Computed values

| Compound | Space group | Functional | Result |
|---|---|---|---|
| SrMoS3 | Pm-3m | HSE03 | unit cell volume 105.9 Å³; number of formula units Z 1 |
| antiferrodistortive SrTiO3 | - | GGA-PBE | unit cell volume (20 atoms) 246.1 Å³ |
| cubic WO3 | - | BLYP+U | unit cell volume 57.64 Å³; number of formula units Z 1; volume per atom 14.41 Å³ |
| Cs3Sr2H7 | I4/mmm | GGA-PBE | unit cell volume 606.7 Å³; number of formula units Z 2 |
| galena (PbS) | - | LDA | unit cell volume (Z = 4) 198.5 Å³; volume per atom 24.82 Å³ |
| Ga3AlPSb3 | Pmm2 | r2SCAN+SOC | unit cell volume 212.7 Å³; number of formula units Z 1; volume per atom 26.59 Å³ |
| YTaMoW3 | R3m | GGA-PBE | unit cell volume (hexagonal axes) 336.9 Å³; number of atoms in the cell 18; volume per atom 18.71 Å³ |
| RuTeS | P213 | r2SCAN+rVV10 | unit cell volume (Z = 4) 219.8 Å³ |
| CuAuSnTe3 | Cc | HSE | unit cell volume 740.9 Å³; number of atoms in the cell 24 |
| AlGa3P2As2 | Cm | PBE+D3(BJ) | unit cell volume 348.4 Å³; number of formula units Z 2; volume per atom 21.78 Å³ |
| Na2TeBr4I2 | I4/m | GGA-PBEsol | unit cell volume (18 atoms) 636.7 Å³ |
| TlCuAuO4 | C2/c | r²SCAN | unit cell volume 335.7 Å³; number of atoms in the cell 28; volume per atom 11.99 Å³ |
| HfMoV4 | F-43m | r²SCAN | unit cell volume (24 atoms) 361.4 Å³ |
| SrSb2B4O12 | C2/c | r²SCAN | unit cell volume (Z = 4) 878.6 Å³; volume per atom 11.56 Å³ |
| Na4BaSrO4 | P-3m1 | r²SCAN | unit cell volume 159.0 Å³; number of formula units Z 1; volume per atom 15.90 Å³ |
| B1 KI | - | SCAN | unit cell volume (8 atoms) 350.7 Å³ |
| MgZn4S2Se3 | R3m | BLYP | unit cell volume (hexagonal axes) 730.7 Å³; number of formula units Z 3 |
| HfTaPt10 | C2/m | r²SCAN | unit cell volume (24 atoms) 377.1 Å³ |
| body-centered cubic V | - | GGA-PBEsol | unit cell volume (2 atoms) 25.90 Å³ |
| NaLiHSiB3O8 | P21/c | r2SCAN+D4 | unit cell volume 583.8 Å³; number of atoms in the cell 60; volume per atom 9.730 Å³ |
| Ti5Ni11 | Amm2 | r²SCAN | unit cell volume 379.8 Å³; number of formula units Z 2 |
| Ni5Ge | P2/m | GGA-PBEsol | unit cell volume 64.47 Å³; number of formula units Z 1; volume per atom 10.75 Å³ |
| Zr8C2SO | C2/m | GGA-PBEsol | unit cell volume (Z = 2) 413.6 Å³ |
| GeS | R3m | rev-vdW-DF2 | unit cell volume (hexagonal axes) 122.8 Å³; number of atoms in the cell 6 |